## SrGa2As2 in P2/m, #10
r2SCAN+SOC results
remark: The undoped crystal's own electrons and holes change the coefficient by 10 μV/K or more up to 10¹⁹ per cm³ at 900 K, and the second set's often at heavier doping and lower temperature too. Those values hang on the gap, and on giving electrons and holes the same relaxation time. r2SCAN usually makes a gap too narrow. HSE06 gives these bands a gap of 0.83 eV
undoped electrical conductivity over relaxation time at room temperature: 1.2e-05 ×10¹⁸ per Ω m s
undoped electrical conductivity over relaxation time at 600 K: 0.0098 ×10¹⁸ per Ω m s
undoped electrical conductivity over relaxation time at 900 K: 0.12 ×10¹⁸ per Ω m s